According to PBEsol, Sr2CuInO3Se (space group P4/nmm) (using the Sr2CuInO3S cell parameters) has a lowest Γ-point phonon frequency excluding acoustic modes (imaginary reported as negative) of -69.31 1/cm. At the r2SCAN with HSE06 band edges level, the V_{Mg} defect in Mg2AsN3 (space group Cmc21) (equilibrated with the crystal's decomposition phases) (remark: further charges may be stable) shows a formation energy in the 0 charge state with the Fermi level at the valence band maximum of 4.81 eV, a formation energy in the -1 charge state with the Fermi level at the valence band maximum of 6.57 eV and a formation energy in the -2 charge state with the Fermi level at the valence band maximum of 8.43 eV.